DFT results

Li4CrOsO6 (space group C2) by r²SCAN+U -> formation energy relative to the convex hull 0.0 meV per atom, density ρ 5.75 g/cm3, spin-orbit-corrected formation energy per atom -2.066 eV per atom
K2CuP3S9 (space group P21/c) by r²SCAN+rVV10 -> formation energy relative to the convex hull 0.0 meV per atom, cohesive energy 3.60 eV per atom, density ρ 2.35 g/cm3